Within r2SCAN, tetragonal ordered Sr<sub>0.5</sub>Ca<sub>0.5</sub>Zn (P4/mmm, no. 123) is found to have an imaginary part of the interband dielectric function at 3 eV of 4.3 and an imaginary part of the interband dielectric function at 5 eV of 3.7.